DFT results

NiSe2Br (space group C2/m) by r²SCAN+rVV10 -> EFG tensor eigenvalue Vzz for Ni -0.86 ×10²¹ V/m², Ni quadrupolar asymmetry parameter ηQ 0.24, magnitude of e²qQ/h at the Ni site 3.36 MHz, highest pure quadrupole resonance frequency of nickel 1.69 MHz, EFG tensor eigenvalue Vzz for Br 40.8 ×10²¹ V/m², Br quadrupolar asymmetry parameter ηQ 0.34
Ag4Si2Sr3 (space group C2/m) by r²SCAN -> EFG tensor eigenvalue Vzz for Si -1.55 ×10²¹ V/m², Si quadrupolar asymmetry parameter ηQ 0.75
Co5ScZn7 (space group Imm2) by r²SCAN -> EFG tensor eigenvalue Vzz for Sc 1.60 ×10²¹ V/m², Sc quadrupolar asymmetry parameter ηQ 0.34, magnitude of e²qQ/h at the Sc site 8.51 MHz, highest pure quadrupole resonance frequency of scandium 1.80 MHz
NbCuAuZn (space group P4mm) by r²SCAN -> EFG tensor eigenvalue Vzz for Nb 1.99 ×10²¹ V/m², Nb quadrupolar asymmetry parameter ηQ 0.00, magnitude of e²qQ/h at the Nb site 15.4 MHz, highest pure quadrupole resonance frequency of niobium 2.56 MHz, EFG tensor eigenvalue Vzz for Cu 0.32 ×10²¹ V/m², Cu quadrupolar asymmetry parameter ηQ 0.00
Ru3Y2Zn (space group R-3m) by r²SCAN -> EFG tensor eigenvalue Vzz for Y -1.95 ×10²¹ V/m², Y quadrupolar asymmetry parameter ηQ 0.00, EFG tensor eigenvalue Vzz for Ru -4.68 ×10²¹ V/m², Ru quadrupolar asymmetry parameter ηQ 0.71, magnitude of e²qQ/h at the Ru site 52.1 MHz, highest pure quadrupole resonance frequency of ruthenium 14.4 MHz
Ag2AuMgY4 (space group R-3m) by r²SCAN -> EFG tensor eigenvalue Vzz for Mg -0.73 ×10²¹ V/m², Mg quadrupolar asymmetry parameter ηQ 0.00, magnitude of e²qQ/h at the Mg site 3.49 MHz, highest pure quadrupole resonance frequency of magnesium 1.05 MHz, EFG tensor eigenvalue Vzz for Ag 1.78 ×10²¹ V/m², Ag quadrupolar asymmetry parameter ηQ 0.00
Al5La (space group P6/mmm) by r²SCAN -> EFG tensor eigenvalue Vzz for La 3.86 ×10²¹ V/m², La quadrupolar asymmetry parameter ηQ 0.00, magnitude of e²qQ/h at the La site 19.2 MHz, highest pure quadrupole resonance frequency of lanthanum 4.12 MHz
La2Ir4AuSn3 (space group P-4m2) by r²SCAN -> EFG tensor eigenvalue Vzz for La 5.00 ×10²¹ V/m², La quadrupolar asymmetry parameter ηQ 0.36, magnitude of e²qQ/h at the La site 24.9 MHz, highest pure quadrupole resonance frequency of lanthanum 5.26 MHz
Cl6Cs2KU (space group Fm-3m) by r²SCAN+U -> EFG tensor eigenvalue Vzz for Cs 0.00 ×10²¹ V/m², EFG tensor eigenvalue Vzz for K 0.00 ×10²¹ V/m², EFG tensor eigenvalue Vzz for U 0.00 ×10²¹ V/m², EFG tensor eigenvalue Vzz for Cl 1.44 ×10²¹ V/m², Cl quadrupolar asymmetry parameter ηQ 0.00, magnitude of e²qQ/h at the Cl site 2.85 MHz
CdCu2Se3SiTe (space group Cm) by r²SCAN -> EFG tensor eigenvalue Vzz for Cu 0.70 ×10²¹ V/m², Cu quadrupolar asymmetry parameter ηQ 0.97, magnitude of e²qQ/h at the Cu site 3.75 MHz, highest pure quadrupole resonance frequency of copper 2.15 MHz, EFG tensor eigenvalue Vzz for Cd 5.67 ×10²¹ V/m², Cd quadrupolar asymmetry parameter ηQ 0.28
NiO10P2V2 (space group P21/c) by r²SCAN+U -> EFG tensor eigenvalue Vzz for Ni -1.35 ×10²¹ V/m², Ni quadrupolar asymmetry parameter ηQ 0.23, magnitude of e²qQ/h at the Ni site 5.29 MHz, highest pure quadrupole resonance frequency of nickel 2.67 MHz, EFG tensor eigenvalue Vzz for V 7.20 ×10²¹ V/m², V quadrupolar asymmetry parameter ηQ 0.23
Ba3Hf2LaO9 (space group P-3m1) by r²SCAN -> EFG tensor eigenvalue Vzz for La -3.96 ×10²¹ V/m², La quadrupolar asymmetry parameter ηQ 0.00, magnitude of e²qQ/h at the La site 19.7 MHz, highest pure quadrupole resonance frequency of lanthanum 4.23 MHz, EFG tensor eigenvalue Vzz for Hf 1.83 ×10²¹ V/m², Hf quadrupolar asymmetry parameter ηQ 0.00
AlGaPt2Sr2 (space group Ibam) by r²SCAN -> EFG tensor eigenvalue Vzz for Sr 0.77 ×10²¹ V/m², Sr quadrupolar asymmetry parameter ηQ 0.15, magnitude of e²qQ/h at the Sr site 5.65 MHz, highest pure quadrupole resonance frequency of strontium 0.941 MHz, EFG tensor eigenvalue Vzz for Ga 1.89 ×10²¹ V/m², Ga quadrupolar asymmetry parameter ηQ 0.96
MgNiO4Pb (space group Imma) by r²SCAN+U -> EFG tensor eigenvalue Vzz for Ni -0.29 ×10²¹ V/m², Ni quadrupolar asymmetry parameter ηQ 0.26, magnitude of e²qQ/h at the Ni site 1.13 MHz, highest pure quadrupole resonance frequency of nickel 0.573 MHz
IrPdTi2 (space group P4/mmm) by r²SCAN -> EFG tensor eigenvalue Vzz for Ti -1.01 ×10²¹ V/m², Ti quadrupolar asymmetry parameter ηQ 0.89, magnitude of e²qQ/h at the Ti site 6.05 MHz, highest pure quadrupole resonance frequency of titanium 1.19 MHz, EFG tensor eigenvalue Vzz for Pd 2.54 ×10²¹ V/m², Pd quadrupolar asymmetry parameter ηQ 0.00
BaGa2Ge2 (space group P-3m1) by r²SCAN -> EFG tensor eigenvalue Vzz for Ba -2.81 ×10²¹ V/m², Ba quadrupolar asymmetry parameter ηQ 0.00, magnitude of e²qQ/h at the Ba site 16.0 MHz, highest pure quadrupole resonance frequency of barium 8.01 MHz, EFG tensor eigenvalue Vzz for Ga 1.44 ×10²¹ V/m², Ga quadrupolar asymmetry parameter ηQ 0.00
Mg3Pt12Sb (space group P4/mmm) by r²SCAN -> EFG tensor eigenvalue Vzz for Sb 6.63 ×10²¹ V/m², Sb quadrupolar asymmetry parameter ηQ 0.00, magnitude of e²qQ/h at the Sb site 87.0 MHz, highest pure quadrupole resonance frequency of antimony 26.1 MHz
AgCsF6Te (space group P1) by r²SCAN -> EFG tensor eigenvalue Vzz for Te -33.9 ×10²¹ V/m², Te quadrupolar asymmetry parameter ηQ 0.16
CoFe3 (space group C2/m) by r²SCAN -> EFG tensor eigenvalue Vzz for Co -1.16 ×10²¹ V/m², Co quadrupolar asymmetry parameter ηQ 0.45, magnitude of e²qQ/h at the Co site 11.8 MHz, highest pure quadrupole resonance frequency of cobalt 2.47 MHz
Pd8SnTe2 (space group Cm) by r²SCAN -> EFG tensor eigenvalue Vzz for Sn 8.60 ×10²¹ V/m², Sn quadrupolar asymmetry parameter ηQ 0.89, EFG tensor eigenvalue Vzz for Te 4.04 ×10²¹ V/m², Te quadrupolar asymmetry parameter ηQ 0.71
FNa2O2Rh (space group P-3m1) by r²SCAN -> EFG tensor eigenvalue Vzz for Rh -0.95 ×10²¹ V/m², Rh quadrupolar asymmetry parameter ηQ 0.00, EFG tensor eigenvalue Vzz for F 0.65 ×10²¹ V/m², F quadrupolar asymmetry parameter ηQ 0.00
Ag2Te (space group Pmmn) by r²SCAN -> EFG tensor eigenvalue Vzz for Ag 4.25 ×10²¹ V/m², Ag quadrupolar asymmetry parameter ηQ 0.04, EFG tensor eigenvalue Vzz for Te -11.7 ×10²¹ V/m², Te quadrupolar asymmetry parameter ηQ 0.93
Y5Sn3C (space group P63/mcm) by r²SCAN -> EFG tensor eigenvalue Vzz for Sn 15.6 ×10²¹ V/m², Sn quadrupolar asymmetry parameter ηQ 0.55, EFG tensor eigenvalue Vzz for C -1.06 ×10²¹ V/m², C quadrupolar asymmetry parameter ηQ 0.00
SeSiTh (space group I4/mmm) by r²SCAN -> EFG tensor eigenvalue Vzz for Se -3.00 ×10²¹ V/m², Se quadrupolar asymmetry parameter ηQ 0.00
C13H14BrNO3 (space group C2) by r²SCAN+rVV10 -> EFG tensor eigenvalue Vzz for N -10.1 ×10²¹ V/m², N quadrupolar asymmetry parameter ηQ 0.06, magnitude of e²qQ/h at the N site 4.99 MHz, highest pure quadrupole resonance frequency of nitrogen 3.82 MHz, EFG tensor eigenvalue Vzz for Br 70.7 ×10²¹ V/m², Br quadrupolar asymmetry parameter ηQ 0.01
Br4CrCs2Hg2 (space group I4/mmm) by r²SCAN+rVV10 -> EFG tensor eigenvalue Vzz for Cs -0.37 ×10²¹ V/m², Cs quadrupolar asymmetry parameter ηQ 0.09, magnitude of e²qQ/h at the Cs site 0.030 MHz, highest pure quadrupole resonance frequency of cesium 0.006 MHz, EFG tensor eigenvalue Vzz for Cr -2.90 ×10²¹ V/m², Cr quadrupolar asymmetry parameter ηQ 0.00
Co3CuSc2 (space group R-3m) by r²SCAN -> EFG tensor eigenvalue Vzz for Sc -0.81 ×10²¹ V/m², Sc quadrupolar asymmetry parameter ηQ 0.00, magnitude of e²qQ/h at the Sc site 4.32 MHz, highest pure quadrupole resonance frequency of scandium 0.925 MHz, EFG tensor eigenvalue Vzz for Co -1.60 ×10²¹ V/m², Co quadrupolar asymmetry parameter ηQ 0.38
MgFeCrO4 (space group Imma) by r²SCAN+U -> EFG tensor eigenvalue Vzz for Cr 0.92 ×10²¹ V/m², Cr quadrupolar asymmetry parameter ηQ 0.40, magnitude of e²qQ/h at the Cr site 3.35 MHz, highest pure quadrupole resonance frequency of chromium 1.72 MHz
CsNOTi (space group Pca21) by r²SCAN -> EFG tensor eigenvalue Vzz for N 0.91 ×10²¹ V/m², N quadrupolar asymmetry parameter ηQ 0.44, magnitude of e²qQ/h at the N site 0.450 MHz, highest pure quadrupole resonance frequency of nitrogen 0.387 MHz
La3AgGa2 (space group P4/mmm) by r²SCAN -> EFG tensor eigenvalue Vzz for Ga -4.58 ×10²¹ V/m², Ga quadrupolar asymmetry parameter ηQ 0.00, magnitude of e²qQ/h at the Ga site 18.9 MHz, highest pure quadrupole resonance frequency of gallium 9.47 MHz
Y2Au2Bi (space group P4/mbm) by r²SCAN+rVV10 -> EFG tensor eigenvalue Vzz for Y -6.64 ×10²¹ V/m², Y quadrupolar asymmetry parameter ηQ 0.88, EFG tensor eigenvalue Vzz for Bi -50.0 ×10²¹ V/m², Bi quadrupolar asymmetry parameter ηQ 0.00, magnitude of e²qQ/h at the Bi site 510 MHz, highest pure quadrupole resonance frequency of bismuth 85.0 MHz
BrFeO2Sr (space group C2/m) by r²SCAN+U -> EFG tensor eigenvalue Vzz for Sr -3.43 ×10²¹ V/m², Sr quadrupolar asymmetry parameter ηQ 0.92, magnitude of e²qQ/h at the Sr site 25.3 MHz, highest pure quadrupole resonance frequency of strontium 3.92 MHz, EFG tensor eigenvalue Vzz for Fe -6.70 ×10²¹ V/m², Fe quadrupolar asymmetry parameter ηQ 0.64